MgZnAl2 (I4/mmm) by DFT (r2SCAN) => number of 3d electrons per zinc atom in filled states 10, centre of gravity of the occupied Zn 3d states with respect to the Fermi energy -7.72 eV, number of 3p electrons per aluminum atom in filled states 2.7, centre of gravity of the occupied Al 3p states with respect to the Fermi energy -3.70 eV